Calculated properties

α-CoI$_{2}$ (#164) by revTPSS (remark: it relaxed far from the starting structure) -> unit-cell volume (3 atoms) 115.5 Å³
Nb6Cr (C2/m) by SevenNet-l3i5 (machine-learned potential) -> unit cell volume (14 atoms) 245.6 Å³, volume per atom 17.54 Å³
ScCu$_{2}$ (#139) by optB86b-vdW -> unit cell volume 89.24 Å³, number of formula units Z 2, volume per atom 14.87 Å³
Gd$_{2}$CuAl$_{12}$ (#125) by PBE+U -> unit cell volume (Z = 2) 578.7 Å³
Hf$_{2}$Ti$_{4}$AuSb (#6) by HSE06 -> unit cell volume 146.2 Å³, number of formula units Z 1, volume per atom 18.28 Å³
Ti3Ga5 (Pmmm) by r2SCAN -> unit-cell volume (8 atoms) 123.9 Å³
R-Nb$_{2}$O$_{5}$ by PBE -> volume of the conventional unit cell 199.7 Å³, number of formula units Z 2
Y$_{3}$Ag$_{2}$Ga (#123) by HSE12s -> conventional cell volume (6 atoms) 143.6 Å³
GeSb$_{2}$Se$_{4}$ (#119) by LDA -> cell volume V 350.6 Å³, number of atoms in the cell 14, volume per atom 25.04 Å³
Cs$_{2}$ZnSiTe$_{4}$ (#5) by r2SCAN+rVV10 -> cell volume V (Z = 2) 621.3 Å³, volume per atom 38.83 Å³
RhIr$_{3}$O$_{8}$ (#10) by PBE -> cell volume V (12 atoms) 129.9 Å³, volume per atom 10.82 Å³
TaCo$_{4}$ (#87) by SOGGA11 (remark: doubtful: it relaxed to a cell whose proportions differ from the given one's by over 8%) -> unit cell volume 124.9 Å³, number of atoms in the cell 10
V$_{2}$SiO$_{6}$ (#1) by r2SCAN+U -> unit cell volume (Z = 4) 389.2 Å³
InAlBi$_{2}$ (#122) by PBEsol -> conventional cell volume (16 atoms) 556.7 Å³
Na (#229) by r2SCAN -> unit-cell volume (2 atoms) 75.42 Å³
Ba2Ag3Se2S2 (I4/mmm) by vdW-DF-cx -> cell volume V (18 atoms) 441.0 Å³
AuCuO (Cmme) by PBEsol -> cell volume V 177.7 Å³, number of formula units Z 4
Gd3MnGaS7 (P63) by PBE+U -> conventional cell volume 513.8 Å³, number of formula units Z 2
Pb2ZrTiO6 (P4mm) by PBEsol -> cell volume V (10 atoms) 135.4 Å³
Hf$_{3}$B$_{2}$ (#127) by PET-OMat-S (machine-learned potential) -> volume of the conventional unit cell 146.2 Å³, number of atoms in the cell 10
CTe$_{2}$ (#136) by vdW-DF3-opt2 -> unit-cell volume (Z = 2) 212.4 Å³
Cr$_{9}$FeSi$_{6}$ (#87) by PBE -> volume of the unit cell (Z = 2) 388.5 Å³
Ti$_{3}$Co$_{2}$Ga$_{3}$ (#189) by HSE06 -> unit cell volume (Z = 1) 112.5 Å³
MgZn$_{4}$Te$_{5}$ (#82) by r2SCAN+rVV10 -> cell volume V 582.2 Å³, number of atoms in the cell 20
Ba$_{2}$Nb$_{15}$O$_{32}$ (#148) by r2SCAN -> unit cell volume (hexagonal axes) 1877 Å³, number of formula units Z 3
SrHg2 (P6/mmm) by r2SCAN -> cell volume V 86.66 Å³, number of formula units Z 1
Ag2In (Cmcm) by HSE06 -> unit cell volume 231.1 Å³, number of atoms in the cell 12
CdTe by SCAN+rVV10 -> unit cell volume (Z = 4) 274.5 Å³, volume per atom 34.32 Å³
W3Re2C4 (P63/mmc) by r2SCAN -> unit-cell volume 194.2 Å³, number of atoms in the cell 18
CaAuSb (P63mc) by PBEsol -> unit cell volume 142.5 Å³, number of formula units Z 2, volume per atom 23.75 Å³
ZrIr$_{2}$As$_{2}$ (#139) by MACE-MPA-0 (machine-learned potential) (remark: doubtful: it relaxed to a cell whose proportions differ from the given one's by over 8%) -> volume of the unit cell (10 atoms) 171.8 Å³, volume per atom 17.18 Å³
Ta$_{3}$Nb$_{2}$Ir (#65) by r2SCAN -> unit cell volume 412.6 Å³, number of formula units Z 4, volume per atom 17.19 Å³